DFT results

* Ba6BiSb2Br3 (space group #12): r²SCAN mean nearest-neighbour (NN) distance of antimony for a coordination number of 6 3.426 Å, mean nearest-neighbour (NN) distance of bismuth for a coordination number of 6 3.460 Å